- La2MgS3 [P-3m1]: r2SCAN color coordinate L* 58, CIE 1976 a* coordinate 17, CIELAB b* (+ yellow, − blue) 22, C* value in CIELAB color space 27
- Sr₂AgIn [P2₁/m]: r2SCAN d_NN(Ag–In) 2.85 Å, d_NN(Sr–Ag) 3.31 Å
- Zn₄In₂O₇ [P6₃/mmc]: the learned potential PET-MAD, at its own relaxed structure and not DFT's MLIP-relaxed volume 12.62 Å³/atom, formation energy from a machine learning potential at its own optimized geometries -1.655 eV atom⁻¹, energy relative to competing phases from a machine-learning potential at its own optimized geometries 80 meV atom⁻¹
- Ti₂CoPt₂CuAl₂ [P4̄m2]: r2SCAN occupation n_3d per Ti atom 2.9, centroid of the occupied Ti 3d PDOS (E_F = 0) -2.60 eV, occupation n_3d per Co atom 7.8, centroid of the occupied Co 3d PDOS (E_F = 0) -2.55 eV, occupation n_5d per Pt atom 8.9, centroid of the occupied Pt 5d PDOS (E_F = 0) -4.65 eV
- film of P6₃/mmc PtSb(101̄1) on P6₃/mmc YCuO₂(101̄0): r2SCAN+rVV10 shortest nearest-neighbor distance across the interface 2.24 Å, interface dipole barrier 0.863 eV
- monazite-type BiPO₄, C_O center, site 4e at 0.35 0.6 0.04: r2SCAN with HSE06 band edges (remark: further charges may be stable) (4+/0) charge transition level above the VBM 2.60 eV, (4+/0) charge transition level below the CBM 2.73 eV, (0/-) charge transition level above the VBM 2.74 eV, (0/-) charge transition level below the CBM 2.59 eV, (-/2-) charge transition level above the VBM 2.83 eV, (-/2-) charge transition level below the CBM 2.50 eV
- VRh3 on 3C-SiC(001): r2SCAN interfacial energy σ 1.22 J/m^2
- Cs₂BiBr₅ [Pnma]: HSE06 calculated direct band gap 3.88 eV, calculated E_gap with SO coupling 3.00 eV, calculated E_g^dir (with SOC) 3.00 eV
- Rb₂PtC₂ [P3̄m1]: r2SCAN F_vib(50 K) 55 meV atom⁻¹, F_vib(100 K) 49 meV atom⁻¹, F_vib(200 K) 25 meV atom⁻¹, F_vib(298 K) -8 meV atom⁻¹, F_vib(600 K) -148 meV atom⁻¹, F_vib(1000 K) -389 meV atom⁻¹
- BaMoO₄ [Pnma]: r2SCAN average Ba Bader charge 1.70 e, average Mo Bader charge 2.66 e, average O Bader charge -1.09 e
- LaYb₄O(BO₃)₃ [Cm]: r2SCAN E_form -3.13 eV atom⁻¹
- BaNi₂SbAs [I4mm]: PET-OMat-S (machine-learned potential) volume 22.0 Å³/atom
- Dy2Ni2Sn [P4/mbm]: r2SCAN E_form -0.61 eV atom⁻¹
- Fm3̄m lithium chloride (100)/I4/mmm strontium peroxide (001) interface: r2SCAN+rVV10 with HSE06 band edges E_v(LiCl) - E_v(SrO₂) -1.14 eV, E_c(LiCl) - E_c(SrO₂) 2.05 eV
- LiTaO₂ [P6₃/mmc]: PBEsol Debye temperature derived from elastic moduli 538.8 K
- LiBa₂AgB₂S₆ [P2₁/c]: HSE06 E_form -1.23 eV atom⁻¹
- AgPbCdO₄ [Imma]: HSE06 maximum absolute site-projected moment within Ag spheres 0.50 Bohr magnetons, maximum absolute site-projected moment within O spheres 0.24 Bohr magnetons
- Hf₃Zr₄Ti [Pmm2]: r2SCAN resistivity × MFP, worst axis 16.7 ×10⁻¹⁶ Ω m², degree of spin polarization of the current -7 %
- Al₈SbAs₇ [F4̄3m], V_Al center, site 16e at 0.13 0.13 0.13: r2SCAN with HSE06 band edges (remark: further charges may be stable) no-phonon line energy for hole trapping by the defect in charge state 0 1.04 eV, average phonon energy ⟨ħω⟩ for hole trapping at a defect of charge 0 13 meV, full width at half maximum of the emission band at 300 K for hole capture at charge 0 0.26 eV
- Ag2GeS3 [P21/c]: r2SCAN C46 2.1 GPa
- In₂Al₂PBi₃ [P3m1]: rev-vdW-DF2 E_form 0.02 eV atom⁻¹
- Ca₂CrTaO₆ [P2₁/m]: r2SCAN+U K_0 181 GPa
- RbTaWO₆ [Ima2]: r2SCAN E_above_hull 0.0 meV atom⁻¹, E_coh 6.45 eV atom⁻¹, density ρ 6.45 g/cc, ΔE_f with SOC -2.697 eV atom⁻¹
- AlVO₄ [C2/m], Cl_O center, site 4i at 0.14 0 0.01: r2SCAN with HSE06 band edges (remark: further charges may be stable) full width at half maximum of the emission band at 300 K for hole capture at charge 0 0.51 eV